Calculated properties

Zr5ZnGe3 in No. 193
functional: r²SCAN
first-neighbor distance r(Zr–Zn): 2.70 Å
first-neighbor distance r(Zr–Ge): 2.82 Å
minimum Zr–Zr interatomic distance: 2.85 Å

Ca6IrTe2 in No. 189
functional: r²SCAN+rVV10
first-neighbor distance r(Ca–Ir): 2.96 Å
first-neighbor distance r(Ca–Te): 3.23 Å

KNaLi2(SO4)2 in No. 19
functional: r²SCAN
first-neighbor distance r(S–O): 1.48 Å
first-neighbor distance r(Li–O): 1.89 Å
first-neighbor distance r(Na–O): 2.39 Å
first-neighbor distance r(K–O): 2.69 Å

Mg14CrAl in P-6m2
functional: r²SCAN
minimum Mg–Mg interatomic distance: 3.07 Å
first-neighbor distance r(Mg–Al): 3.09 Å
first-neighbor distance r(Mg–Cr): 3.09 Å

Cu2WO4 in P-1
functional: r²SCAN
first-neighbor distance r(W–O): 1.74 Å
first-neighbor distance r(Cu–O): 1.84 Å

Sn2WO5 in P21/c
functional: r²SCAN+rVV10
first-neighbor distance r(W–O): 1.73 Å
first-neighbor distance r(Sn–O): 2.12 Å

La3Y in C2/m
functional: r²SCAN
minimum La–La interatomic distance: 3.67 Å
first-neighbor distance r(La–Y): 3.70 Å

RbAuGa2Br8 in No. 147
functional: r²SCAN+rVV10
first-neighbor distance r(Ga–Br): 2.34 Å
first-neighbor distance r(Au–Br): 2.83 Å
first-neighbor distance r(Rb–Br): 3.83 Å

rutile-type IrO2
functional: r²SCAN
first-neighbor distance r(Ir–O): 1.96 Å

Sc4Pd5Cu in No. 123
functional: r²SCAN
first-neighbor distance r(Pd–Cu): 2.70 Å
first-neighbor distance r(Sc–Pd): 2.75 Å

NaMoCl6 in No. 84
functional: r²SCAN+U+rVV10
first-neighbor distance r(Mo–Cl): 2.33 Å
first-neighbor distance r(Na–Cl): 2.76 Å

Ti9C2N4 in No. 165
functional: r²SCAN
first-neighbor distance r(Ti–N): 2.08 Å
first-neighbor distance r(Ti–C): 2.09 Å

ordered SnTe0.75Se0.25 in No. 13
functional: r²SCAN+rVV10
first-neighbor distance r(Sn–Se): 3.02 Å
first-neighbor distance r(Sn–Te): 3.11 Å

C14H10ClN3Pd in No. 15
functional: r²SCAN+rVV10
first-neighbor distance r(C–H): 1.08 Å
first-neighbor distance r(C–N): 1.33 Å
first-neighbor distance r(Pd–N): 1.88 Å
first-neighbor distance r(Pd–Cl): 2.33 Å

Cu2Mn2O7 in C2/c
functional: r²SCAN+U
first-neighbor distance r(Mn–O): 1.64 Å
first-neighbor distance r(Cu–O): 1.89 Å

GaC5NH5I3 in No. 2
functional: r²SCAN+rVV10
first-neighbor distance r(H–C): 1.08 Å
first-neighbor distance r(N–C): 1.34 Å
first-neighbor distance r(N–Ga): 2.00 Å
first-neighbor distance r(Ga–I): 2.52 Å

ZrIrSn in P-62c
functional: r²SCAN
first-neighbor distance r(Ir–Sn): 2.71 Å
first-neighbor distance r(Zr–Ir): 2.84 Å

perovskite BaZrS3
functional: r²SCAN+rVV10
first-neighbor distance r(Zr–S): 2.54 Å
first-neighbor distance r(Ba–S): 3.15 Å

TiRuZn4 in No. 216
functional: r²SCAN
minimum Zn–Zn interatomic distance: 2.43 Å
first-neighbor distance r(Ru–Zn): 2.85 Å
first-neighbor distance r(Ti–Zn): 2.85 Å

MnPd4Ag in Pmmm
functional: r²SCAN
minimum Pd–Pd interatomic distance: 2.70 Å
first-neighbor distance r(Mn–Pd): 2.75 Å
first-neighbor distance r(Pd–Ag): 2.80 Å

SrNiRu2O8 in No. 12
functional: r²SCAN+U
first-neighbor distance r(Ru–O): 1.75 Å
first-neighbor distance r(Ni–O): 1.98 Å
first-neighbor distance r(Sr–O): 2.54 Å

ordered Mg0.5Zn0.5Te in No. 31
functional: r²SCAN+rVV10
first-neighbor distance r(Zn–Te): 2.64 Å
first-neighbor distance r(Mg–Te): 2.76 Å

HgFe2Br6Cl2 in No. 147
functional: r²SCAN+U+rVV10
first-neighbor distance r(Fe–Cl): 2.14 Å
first-neighbor distance r(Fe–Br): 2.38 Å
first-neighbor distance r(Hg–Br): 2.81 Å

alpha-ThCl4
functional: r²SCAN+rVV10
first-neighbor distance r(Th–Cl): 2.77 Å

Tl2Cu(SeO3)2 in No. 12
functional: r²SCAN+rVV10
first-neighbor distance r(Se–O): 1.69 Å
first-neighbor distance r(Cu–O): 1.92 Å
first-neighbor distance r(Tl–O): 2.47 Å

Ca5VN5 in No. 57
functional: r²SCAN
first-neighbor distance r(V–N): 1.80 Å
first-neighbor distance r(Ca–N): 2.35 Å

Ba12Pt2Bi5 in No. 12
functional: r²SCAN+rVV10
first-neighbor distance r(Ba–Pt): 3.05 Å
first-neighbor distance r(Ba–Bi): 3.49 Å

Nb2Ni3Pt4 in No. 12
functional: r²SCAN
first-neighbor distance r(Nb–Ni): 2.59 Å
first-neighbor distance r(Ni–Pt): 2.62 Å
minimum Pt–Pt interatomic distance: 2.70 Å

ZrZn16 in Cmcm
functional: r²SCAN
minimum Zn–Zn interatomic distance: 2.48 Å
first-neighbor distance r(Zr–Zn): 2.80 Å

Rb2Np2S5 in No. 64
functional: r²SCAN+rVV10
first-neighbor distance r(Np–S): 2.70 Å
first-neighbor distance r(Rb–S): 3.28 Å

Sr3Au9Ge2 in No. 58
functional: r²SCAN
first-neighbor distance r(Au–Ge): 2.54 Å
minimum Au–Au interatomic distance: 2.81 Å
first-neighbor distance r(Sr–Au): 3.12 Å

Sc4InSiC2 in P-6m2
functional: r²SCAN
first-neighbor distance r(Sc–C): 2.27 Å
first-neighbor distance r(Sc–Si): 2.92 Å
first-neighbor distance r(Sc–In): 3.27 Å